DFT results

CaAgF₅ (P2₁/c) by r2SCAN -> E_above_hull 80 meV atom⁻¹, energy of cohesion 3.77 eV per atom, ρ_calc 4.21 g cm⁻³
Tl₄SiO₄ (thallium(I) orthosilicate) (I4₁/a) by r2SCAN -> ρ_calc 7.32 g cm⁻³, decomposition energy (negative if stable) 19 meV atom⁻¹, energy of cohesion 4.21 eV per atom
YAu₄Zn₂Al (R3̄m) by r2SCAN -> 11 component of the elastic stiffness tensor in Voigt notation 188 GPa, 12 component of the elastic stiffness tensor in Voigt notation 98.5 GPa, 13 component of the elastic stiffness tensor in Voigt notation 86.2 GPa, 33 component of the elastic stiffness tensor in Voigt notation 111 GPa, 44 component of the elastic stiffness tensor in Voigt notation 29.0 GPa, 14 component of the elastic stiffness tensor in Voigt notation -13.0 GPa
GeSnO₃ (R3m) by r2SCAN -> single-crystal elastic constant C33 149.4 GPa, single-crystal elastic constant C44 49.19 GPa, νH 0.304, isotropic aggregate VP 5.820 km/s, transverse elastic wave velocity in the polycrystal 3.089 km/s, Debye temperature derived from elastic moduli 429.6 K
Li₂InBr₃ (P4̄m2), at a pressure of 4 GPa by r2SCAN -> lowest optical-branch frequency at the BZ center (negative for an imaginary mode) 30.91 cm^-1, one-third of the trace of the high-frequency dielectric tensor 4.114, orientationally averaged refractive index in the long-wavelength limit 2.028, Δn (ne − no) -0.146
Ca₂Mg₃Pd (R3̄m) by LDA -> theoretical bandgap 0.00 eV
tetragonal Fe2B (I4/mcm) by PBEsol -> net magnetic moment μ 1.08 Bohr magnetons per atom [experimental value: saturation moment per atom = 1.27 μB (extrapolated to 0 K)]
ScAlWO₆ (P3̄1c) by r2SCAN -> square root of the c-axis mean-square displacement (MSD) of Sc at 298 K 0.065 Å, root mean square atomic displacement (Sc, ⊥ c, 298 K) 0.075 Å, square root of the c-axis mean-square displacement (MSD) of Al at 298 K 0.075 Å, root mean square atomic displacement (Al, ⊥ c, 298 K) 0.060 Å, square root of the c-axis mean-square displacement (MSD) of W at 298 K 0.065 Å, root mean square atomic displacement (W, ⊥ c, 298 K) 0.053 Å